Calculated properties

Ge3La4S12 [R3c] | r2SCAN | elastic modulus c11 75.3 GPa | elastic modulus c12 43.5 GPa | elastic modulus c13 35.2 GPa | elastic modulus c33 94.5 GPa | elastic modulus c44 23.1 GPa | elastic modulus c14 2.4 GPa
KBaPSe4 [Pnma] | r²SCAN+rVV10 | elastic modulus c11 23.4 GPa | elastic modulus c12 5.7 GPa | elastic modulus c13 20.6 GPa | elastic modulus c22 52.9 GPa | elastic modulus c23 12.0 GPa | elastic modulus c33 33.0 GPa
Ba2SSe3Si [P21/m] | r²SCAN+rVV10 | elastic modulus c46 -2.2 GPa
Ni3Sb2Te2 [C2/m] | r2SCAN | elastic modulus c44 42.0 GPa | elastic modulus c55 43.8 GPa | elastic modulus c66 40.4 GPa | elastic modulus c15 -17.2 GPa | elastic modulus c25 -1.5 GPa | elastic modulus c35 -8.5 GPa
celsian (Al2BaO8Si2) | r2SCAN | elastic modulus c46 -3.9 GPa
Y4PdGa3 [Pmm2] | r2SCAN | elastic modulus c11 78.7 GPa | elastic modulus c12 72.8 GPa | elastic modulus c13 60.0 GPa | elastic modulus c22 106 GPa | elastic modulus c23 56.6 GPa | elastic modulus c33 109 GPa
calcium molybdenum nitride CaMoN2 [P63/mmc] | r2SCAN | elastic modulus c11 438 GPa | elastic modulus c12 154 GPa | elastic modulus c13 103 GPa | elastic modulus c33 515 GPa | elastic modulus c44 166 GPa
AgCuO4P [I-4] | r2SCAN | elastic modulus c16 -0.6 GPa
ZrMoAl intermetallic [Imma] | r2SCAN | elastic modulus c11 264 GPa | elastic modulus c12 94.0 GPa | elastic modulus c13 115 GPa | elastic modulus c22 233 GPa | elastic modulus c23 123 GPa | elastic modulus c33 229 GPa
La2Pd2In [P4/mbm] | r2SCAN | elastic modulus c11 100 GPa | elastic modulus c12 59.7 GPa | elastic modulus c13 63.2 GPa | elastic modulus c33 106 GPa | elastic modulus c44 34.7 GPa | elastic modulus c66 33.1 GPa
calcium bismuth nitride Ca9Bi3N2 [P-3m1] | r²SCAN+rVV10 | elastic modulus c11 98.2 GPa | elastic modulus c12 23.5 GPa | elastic modulus c13 17.6 GPa | elastic modulus c33 102 GPa | elastic modulus c44 29.8 GPa | elastic modulus c14 -8.9 GPa
orthorhombic O3PbZr | r2SCAN | elastic modulus c11 178 GPa | elastic modulus c12 79.1 GPa | elastic modulus c13 64.2 GPa | elastic modulus c22 257 GPa | elastic modulus c23 96.9 GPa | elastic modulus c33 235 GPa